r2SCAN+U+rVV10 predicts that Sn₂NiO₅ (P-1, triclinic) has a net moment per formula unit of 0.00 μB.